Calculated properties

Calculations on SrRuO$_5$ (space group P4/mcc, tetragonal) with r2SCAN+U yield a total magnetic moment per formula unit of 0.00 μB.